First-principles data

ordered SnHgTe0.75Se1.25 [Cmm2, orthorhombic] by TASK -> near-Fermi-level density of states (DOS, window half-width ≈ 0.4 eV) 0.139 states/eV per atom
GdScO3 [R-3c, rhombohedral] by r²SCAN -> electric field gradient (EFG) V_zz at gadolinium nuclei 31.7 ×10²¹ V/m², EFG asymmetry (Gd) 0.00, magnitude of e²qQ/h at the Gd site 972 MHz, frequency of the uppermost Gd NQR line 486 MHz, electric field gradient (EFG) V_zz at scandium nuclei 1.93 ×10²¹ V/m², EFG asymmetry (Sc) 0.00
C13H19NO4S [P2_1, monoclinic] by r2SCAN+rVV10 shifted to the HSE06 gap -> direct absorption onset at α = 1 μm⁻¹ 4.98 eV, calculated excess of the optical onset over the energy gap 0.11 eV, direct absorption onset at α = 10 μm⁻¹ 7.42 eV, direct absorption coefficient at 589 nm 0.00 per μm, limiting efficiency of a 0.5-micrometre-thick solar cell based on the direct absorption spectrum 0.0 %
monoclinic Li2Mn(SO4)2 by r2SCAN+U -> total magnetic moment per atom 0.00 μ_B/atom